U₂SnS₆ [C2/m, monoclinic]
functional: HSE06
calculated energy gap: 1.52 eV

TaTi5Pt2 [P-4m2]
functional: HSE06
compression modulus: 188 GPa